amorphous 61.5HfO2·35.9SrO·2.6Sc2O3 by r2SCAN+rVV10 (remark: a learned potential made the glass) → vibrational entropy at 300 K 2.72 k_B per atom, ZPVE 61.1 meV/atom